DFT results

We ran DFT (r2SCAN) on a random alloy of ScMg0.733Al0.267 (space group Pm-3m) and found that its mean magnitude of m_s(Sc) inside atomic spheres is 0.12 Bohr magnetons.

When the random-alloy phase of VMoxP1−xO5 (x = 0.75) (space group P4/n, no. 85) is calculated with r2SCAN+U+rVV10, the mean magnitude of m_s(V) inside atomic spheres is 0.50 Bohr magnetons.

We ran DFT (r2SCAN) on the random-alloy phase of NbxCr1−xSi2 (x = 0.5) (space group P6_222, no. 180) and found that its mean magnitude of m_s(Cr) inside atomic spheres is 0.51 Bohr magnetons.